Simulation summary

Al₄CS₂O₂ [No. 36] by PBEsol (remark: doubtful: the cell and its end members may not have kept one structure) => mixing energy relative to Al₄CO₄ and Al₄CS₄ in the Cmc21 structure 108.7 meV per atom